DFT results

[r2SCAN+U shifted to the HSE06 gap] Mn1 O6 Sn1 Te1 (P3̄1c, trigonal): n(0) = 1.93, optical permittivity ε_opt = 3.72, index of refraction n for 589 nm light = 1.97, double refraction at long wavelengths = 0.068, birefringence value (Δn) at λ = 589 nm = 0.067, Abbe number = 29
[r2SCAN+rVV10 shifted to the HSE06 gap] Ba4 Cl1 P1 Se2 (P2/m, monoclinic): n(0) = 2.33, optical permittivity ε_opt = 5.45, index of refraction n for 589 nm light = 2.49, double refraction at long wavelengths = 0.064, birefringence value (Δn) at λ = 589 nm = 0.237, optical absorption edge at 1 μm⁻¹ (direct transitions only) = 1.41 eV